{"compound": "InAs strained by −1.5%", "method": "golden rule with model ε(q) on k·p from HSE with spin-orbit coupling, exact exchange interpolated by composition", "log10 of the direct hole Auger coefficient Cp [cm⁶/s]": -27.70}